Simulation summary

DFT (r2SCAN) gives RbIn(SeO3)2 [Pnma] a constant-volume specific heat capacity at 298 K of 0.429 kJ/(kg K). r2SCAN+rVV10 predicts that BeHg₃Te₄ [P4̄3m] has a constant-volume specific heat capacity at 298 K of 0.169 kJ/(kg K). r2SCAN+rVV10 gives Cd2TeSe [I-42d] a constant-volume specific heat capacity at 298 K of 0.224 kJ/(kg K). DFT (r2SCAN) gives orthorhombic Sr2Si [Pnma] a constant-volume specific heat capacity at 298 K of 0.354 kJ/(kg K).